* Ga4Ti2Ca (space group I4/mmm, tetragonal): DFT (PBEsol) cell volume 241.7 Å³, number of formula units Z 2
* Al4CoCu5 (space group P4/mmm, tetragonal): DFT (PBEsol) cell volume (Z = 1) 125.0 Å³, volume per atom 12.50 Å³